LDA run on KRb₃Br₃ClF₄ (space group Amm2) (remark: doubtful: it includes the strain energy of another functional's geometry) finished: mixing enthalpy with respect to Amm2 KRb₃Cl₄F₄ and Amm2 KRb₃Br₄F₄ = 3.541 meV per atom